Calculated properties

formula	symmetry	functional	result
Pt3Ag5	P4/mmm	LDA	unit-cell volume (8 atoms) 123.8 Å³
LiCa4B3N6	Im-3m, No. 229	r²SCAN	unit cell volume 355.6 Å³; number of formula units Z 2
LiLa2TaO6	P21/c	PBEsol	cell volume 254.2 Å³; number of atoms in the cell 20
ZnNbF6	Pmn2_1, No. 31	r²SCAN	cell volume V 190.6 Å³; number of atoms in the cell 16
normal spinel ZnFe2O4	-	r²SCAN+U	unit cell volume 603.1 Å³; number of formula units Z 8; volume per atom 10.77 Å³
NiCu3	Cmmm, No. 65	r²SCAN+rVV10	cell volume V (Z = 2) 87.92 Å³
Mg2FeGaAl2O8	C222_1, No. 20	r²SCAN+U	volume of the unit cell 547.1 Å³; number of atoms in the cell 56; volume per atom 9.770 Å³
TlOCl	Pmmn, No. 59	r²SCAN+rVV10	cell volume (Z = 2) 125.3 Å³
Ga2SnI6	R3, No. 146	SCAN+rVV10	volume of the unit cell (hexagonal axes, 27 atoms) 1079 Å³; volume per atom 39.97 Å³
BaNCSCl	P2_1/m, No. 11	LDA	unit cell volume 213.8 Å³; number of atoms in the cell 10; volume per atom 21.38 Å³
Y2CoSn6	Cmmm, No. 65	r²SCAN	unit cell volume (18 atoms) 434.5 Å³; volume per atom 24.14 Å³
InSn	P6_3/mmc, No. 194	r²SCAN	unit cell volume 116.1 Å³; number of formula units Z 2
VSn	I4/mmm, No. 139	PBEsol	conventional cell volume (8 atoms) 148.9 Å³
SnSiC2	R3m, No. 160	PET-OMAD-S (machine-learned potential)	cell volume (hexagonal axes, 12 atoms) 156.7 Å³
TiRu	R-3m, No. 166	PBEsol	unit-cell volume (hexagonal axes) 84.65 Å³; number of formula units Z 3; volume per atom 14.11 Å³
Ca5TeSe4	Immm	MACE-MPA-0 (machine-learned potential)	unit cell volume 556.4 Å³; number of formula units Z 2; volume per atom 27.82 Å³
Y2MnMoO6	P2_1/c, No. 14	r²SCAN+U	unit cell volume 243.8 Å³; number of atoms in the cell 20
MgAgIn	F-43m	r²SCAN	unit cell volume 273.7 Å³; number of atoms in the cell 12
BaCu2BP	I4mm	OFR2	volume of the unit cell 172.9 Å³; number of formula units Z 2
LiMnH3	R3c, No. 161	r²SCAN	conventional cell volume (hexagonal axes) 262.5 Å³; number of formula units Z 6
MgHf2CoNi2Sb3	P3m1	r²SCAN	volume of the conventional unit cell 166.0 Å³; number of atoms in the cell 9; volume per atom 18.44 Å³